Simulation summary

| compound | symmetry | system | functional | conduction band minimum below the vacuum level [eV] |
|---|---|---|---|---|
| MgScRhO4 | Imma | (001) facet, outermost layer half a layer of Mg, subsurface Sc2O4, from the bulk band edges | r2SCAN | 2.6 |